Simulation summary

CrPtPd<sub>6</sub> in P4/mmm, no. 123 by HSE06 => cell volume (Z = 1) 119.5 Å³
HgSc4P4Te in R3m by r2SCAN => unit cell volume (hexagonal axes) 618.7 Å³, number of formula units Z 3
chromatite (calcium chromate) by PBEsol => unit-cell volume 324.2 Å³, number of formula units Z 4
BaMgGe in F-43m, no. 216 by LDA => volume of the conventional unit cell (Z = 4) 368.3 Å³